First-principles data

Q: What does GGA-PBEsol give for Mo6Al7 in R-3m (-1% uniaxial strain along [0001])?
A: The DOS within ~0.4 eV of EF is 0.558 states/eV per atom, the strain energy per atom is 1.510 meV per atom and the uniaxial stress (+ tensile, − compressive) is -3.370 GPa.

Q: What does r2SCAN+rVV10 give for cubic Co2MnSi(111)/trigonal TiS2(0001)?
A: The smallest cross-interface atomic separation is 2.04 Å and the interfacial dipole is -1.96 eV.

Q: What does PET-OMAD-S (machine-learned potential) give for Zn3HgSSeTe2 in Cm, No. 8?
A: The transverse acoustic velocity vT in polycrystalline form is 1.866 km/s and the ΘD (elastic) is 210.9 K.

Task: estimate the r²SCAN result for Ti2Ru4Ga3 in P-3m1, No. 164.
Answer: electric field gradient Vzz at Ti 1.82 ×10²¹ V/m², ηQ(Ti) 0.00, unsigned quadrupole coupling constant (QCC) of Ti 10.9 MHz and highest ν_NQR(Ti) 2.33 MHz

Q: What does r²SCAN give for BaAg6F12 in R-3m, No. 166?
A: The elastic stiffness constant C11 is 168 GPa, the elastic stiffness constant C12 is 116 GPa, the elastic stiffness constant C13 is 31.4 GPa, the elastic stiffness constant C33 is 52.7 GPa, the elastic stiffness constant C44 is 6.3 GPa and the elastic stiffness constant C14 is 1.0 GPa.

Q: What does r²SCAN give for Cu2InGaS4 in I-42m?
A: The DOS effective mass md* of the conduction band is 0.14 m₀, the 300 K effective density of conduction-band states NC is 1.3e+18 cm⁻³, the splitting between the lowest and second-lowest conduction bands is 1.52 eV, the mh is 0.85 m₀, the valence-band density-of-states effective mass is 1.7 m₀ and the effective density of states in the valence band at 300 K is 5.6e+19 cm⁻³.

Task: estimate the r²SCAN result for Hf3Zr3IrSb2 in P31m, No. 157.
Answer: DOS within ~0.4 eV of EF 0.675 states/eV per atom

Q: What does HSE give for Ca2(O2)F2 in C2/m, No. 12?
A: The calculated minimum direct band gap is 5.59 eV and the calculated band gap in the presence of spin-orbit coupling is 4.92 eV.

Q: What does PET-OMat-S (machine-learned potential) give for ordered Rb1.5K0.5Se in P-4m2, No. 115?
A: The arithmetic mean of the Voigt and Reuss shear moduli is 6.66 GPa, the isotropic Young's modulus in the Voigt–Reuss–Hill (VRH) scheme is 17.33 GPa, the elastic stiffness constant C11 is 22.37 GPa, the elastic stiffness constant C12 is 11.68 GPa, the elastic stiffness constant C13 is 8.93 GPa and the elastic stiffness constant C33 is 25.99 GPa.

Task: estimate the r2SCAN with HSE06 band edges result for La on the Ca site in Li2CaGeO4 in I-42m, No. 121.
Answer: (+1/-1) level relative to the valence band maximum 5.20 eV and (+1/-1) level's depth below the conduction band minimum 0.97 eV

Task: estimate the r²SCAN result for Ca2RhCuGa in Imm2, No. 44.
Answer: electric field gradient Vzz at Ca -2.92 ×10²¹ V/m², ηQ(Ca) 0.72, unsigned quadrupole coupling constant (QCC) of Ca 2.88 MHz, highest ν_NQR(Ca) 0.584 MHz, electric field gradient Vzz at Rh -8.05 ×10²¹ V/m² and ηQ(Rh) 0.47

Task: estimate the r²SCAN result for YScPt4Al2 in P-6m2, No. 187.
Answer: electric field gradient Vzz at Y -5.37 ×10²¹ V/m², ηQ(Y) 0.00, electric field gradient Vzz at Sc -2.08 ×10²¹ V/m², ηQ(Sc) 0.00, unsigned quadrupole coupling constant (QCC) of Sc 11.1 MHz and highest ν_NQR(Sc) 2.37 MHz

Q: What does r²SCAN give for Sr3Ir2Ge3 in Cmcm, No. 63?
A: The absorption cross section per particle volume (C_abs/V) for a small sphere immersed in water, 400 to 700 nm is 23 μm²/μm³ and the absorption cross section per particle volume (C_abs/V) for a small sphere immersed in water, 700 to 1350 nm is 8.7 μm²/μm³.

Q: What does r2SCAN+rVV10 give for C4H6B12Cs2I12N2 in C2/m?
A: The 2p-projected electron count per N site in the occupied bands is 3.6, the occupied N 2p band center relative to the valence band maximum is -3.59 eV, the 1s-projected electron count per H site in the occupied bands is 0.6, the occupied H 1s band center relative to the valence band maximum is -5.84 eV, the 5p-projected electron count per I site in the occupied bands is 5.1 and the occupied I 5p band center relative to the valence band maximum is -1.58 eV.

Q: What does r2SCAN shifted to the HSE06 gap give for Sr3OsN3 in P63/m, No. 176?
A: The calculated excess of the optical onset over the energy gap is 0.17 eV, the direct optical absorption onset E_onset at 10 μm⁻¹ is 0.59 eV, the α_dir(589 nm) is 25 per μm and the ideal solar conversion efficiency of a 0.5 micron thick PV cell without phonon-assisted absorption is 1.8 %.

Q: What does r2SCAN+rVV10 give for a-SnO2-Ga2O3-In2O3 (21.7 mol% Ga2O3 and 5.7 mol% In2O3, balance SnO2) (remark: a learned potential made the glass)?
A: The density is 6.240 g/cm³, the E-modulus is 128.270 GPa, the average cation coordination number is 5.450, the average nearest-neighbor bond length is 2.027 Å and the formation energy relative to the pure elements is -1.831 eV atom⁻¹.

Task: estimate the r2SCAN+rVV10 result for RhSF in P3m1.
Answer: ΔEf -1.22 eV atom⁻¹

Q: What does GGA-PBEsol give for MgHgS2 in P-4m2 (-3% uniaxial strain along [100])?
A: The calculated bandgap is 0.96 eV.

Task: estimate the r2SCAN shifted to the HSE06 gap result for HgInF6 in P-1, No. 2.
Answer: refractive index extrapolated to infinite wavelength 1.87, high-frequency dielectric constant 3.50, n at 589 nm 2.02, double refraction at long wavelengths 0.392, birefringence at a wavelength of 589 nm 1.276 and direct optical absorption onset E_onset at 1 μm⁻¹ 1.85 eV

When PbS (rocksalt, Fm-3m) is measured, the smallest direct gap is 0.41 eV (300 K, direct).
Task: estimate the r2SCAN+rVV10 result for PbS in Cmcm, No. 63.
Answer: calculated Eg^dir 1.458 eV

Q: What does r²SCAN give for ordered Sr0.9375Ca0.0625 in P4/mmm, No. 123?
A: The volume magnetization μ0M is 0.039 T and the spin polarisation at the Fermi level is -5 %.

Task: estimate the r2SCAN with HSE06 band edges result for the Ge(111)/Nb2Se interface (remark: this method failed its lab check).
Answer: n-type Schottky barrier height 0.71 eV and p-type Schottky barrier height -0.06 eV

Q: What does r²SCAN give for Zr6AsS2 in Pnnm, No. 58?
A: The Zr 4d projected DOS at the Fermi level (states/eV per Zr atom) is 0.87, the As 4s projected DOS at the Fermi level (states/eV per As atom) is 0.008, the As 4p projected DOS at the Fermi level (states/eV per As atom) is 0.052 and the S 3p projected DOS at the Fermi level (states/eV per S atom) is 0.080.

Q: What does HISS give for HgBe3S2Se2 in Pmm2 (+1.6% biaxial strain in the (001) plane, other dimensions held)?
A: The calculated bandgap is 2.74 eV.